Computed values

film of CoAl(110) on 4H-type SiC(11−20) by r²SCAN+rVV10 (remark: this method failed its lab check) → ideal work of separation 3.03 J m-2, work of adhesion (capped at twice the metal surface energy) 3.03 J m-2, Young's contact angle 82 deg
NaF(100)/BaS(100) by r²SCAN+rVV10 → ideal work of separation 0.337 J m-2, closest atomic contact across the interface 2.84 Å, interfacial dipole -0.686 eV
AgCoO<sub>2</sub>(0001)/BaAl<sub>2</sub>O<sub>4</sub>(0001) by r²SCAN+rVV10 → ideal work of separation 1.44 J m-2, closest atomic contact across the interface 2.03 Å, interfacial dipole 1.64 eV
Fm-3m AgBr(100) on Pnnm In4Se3(010) by r²SCAN+rVV10 → ideal work of separation 0.39 J m-2, closest atomic contact across the interface 2.63 Å, interfacial dipole 0.44 eV
R-3c Al2O3(0001) on Fm-3m PbTe(111) by r²SCAN+rVV10 → ideal work of separation 1.03 J m-2, closest atomic contact across the interface 2.44 Å, interfacial dipole 0.25 eV
CuGaO<sub>2</sub>(01-12)/TiO<sub>2</sub>(100) [P4<sub>2</sub>/mnm] by r²SCAN+rVV10 → ideal work of separation 0.847 J m-2, closest atomic contact across the interface 1.91 Å, interfacial dipole -0.711 eV
I4/mcm W5Si3(110) on P-3m1 ZrSe2(0001) by r²SCAN+rVV10 (remark: this method failed a lab check: work of separation) → ideal work of separation 1.04 J m-2
AgMg(110) on ZnTiO3(0001) (ilmenite structure) by r²SCAN+rVV10 (remark: this method failed its lab check) → ideal work of separation 1.68 J m-2, work of adhesion (capped at twice the metal surface energy) 1.68 J m-2, Young's contact angle 57 deg
Ni(100)/TiGa<sub>3</sub>(001) by r²SCAN+rVV10 → ideal work of separation 4.35 J m-2, closest atomic contact across the interface 2.33 Å, contact potential difference Φ(Ni) − Φ(TiGa<sub>3</sub>) 0.816 eV
NbAs<sub>2</sub>(001)/Cu<sub>3</sub>NbS<sub>4</sub>(110) by r²SCAN+rVV10 (remark: this method failed a lab check: work of separation) → ideal work of separation 1.76 J m-2
ZnTe(110)/Ta<sub>2</sub>O<sub>5</sub>(100) by r²SCAN+rVV10 → ideal work of separation 0.272 J m-2, closest atomic contact across the interface 2.06 Å, interfacial dipole -0.187 eV
C2/c CaGa4O7(20-1) on P-3m1 TiS2(0001) by r²SCAN+rVV10 → ideal work of separation 0.0385 J m-2, closest atomic contact across the interface 2.37 Å, interfacial dipole 0.650 eV